r²SCAN run on ErNi4Cd [F-43m] finished: E_f = -0.36 eV/atom
DFT-LDA run on hexagonal Pd2Ge [P-62m] finished: E_f = -0.58 eV/atom
r²SCAN run on tetragonal intermetallic LaIn2Al [#123] finished: E_f = -0.46 eV/atom
PBEsol+D3 run on B7PSb6 [I-4m2] (remark: doubtful: it includes the strain energy of another functional's geometry) finished: E_f = 0.29 eV/atom
r²SCAN run on Ca5Zn6 [Cmmm] finished: E_f = -0.26 eV/atom
vdW-DF-C09 run on Cd2HgZn3S6 [P3m1] finished: E_f = -0.80 eV/atom
r²SCAN+rVV10 run on cubic francium cadmium chloride (FrCdCl3) [#221] finished: E_f = -1.84 eV/atom
r²SCAN run on antiperovskite Y3InC finished: E_f = -0.69 eV/atom
optB88-vdW run on tetragonal titanium vanadium silicide (TiVSi) [#129] finished: E_f = -0.63 eV/atom
r²SCAN+rVV10 run on orthorhombic strontium silver antimonide (Sr3Ag6Sb5) [#59] finished: E_f = -0.53 eV/atom
PBE0 run on monoclinic calcium hafnium oxide (Ca2Hf3O8) [#12] finished: E_f = -3.48 eV/atom
r²SCAN+rVV10 run on Fe2TaTe3 [P21/m] finished: E_f = -0.23 eV/atom
DFT-LDA run on orthorhombic intermetallic RuCo4Al5 [#65] (remark: doubtful: it includes the strain energy of another functional's geometry) finished: E_f = -0.66 eV/atom
r²SCAN run on rhombohedral ordered AlAs0.5Sb0.5 [#160] finished: E_f = -0.41 eV/atom
r²SCAN run on Tl2BiNpO8 [Cmmm] finished: E_f = -1.54 eV/atom
r²SCAN run on rhombohedral intermetallic LaY2Pt9 [#166] finished: E_f = -1.03 eV/atom